Simulation summary

Ba6PTe2Br3 (space group C2/m) / r2SCAN+rVV10 / states at the Fermi level per eV per atom of its element (Ba 5d) 0.65 / states at the Fermi level per eV per atom of its element (P 3p) 0.043 / states at the Fermi level per eV per atom of its element (Te 5s) 0.002 / states at the Fermi level per eV per atom of its element (Te 5p) 0.032 / states at the Fermi level per eV per atom of its element (Br 4p) 0.027
α-CsCl (space group Pm-3m) / HSE06+D3 / Debye temperature 174 K [experimental value: Debye temperature = 175 K]
Ta2Ru2IrCo3 (space group C2/m) / GGA-PBEsol / lowest optical phonon at the zone centre (negative if imaginary) 74.23 cm⁻¹ / electron-phonon coupling constant λ 0.365 / electrons' mean free path at 300 K 5.476 nm
LaMn2SiN (space group #63) / GGA-PBEsol / reflectance at 589 nm 52.41 % / refractive index at 589 nm 3.209 / extinction coefficient at 589 nm 3.042 / refractive index at 193 nm 1.729 / extinction coefficient at 193 nm 1.999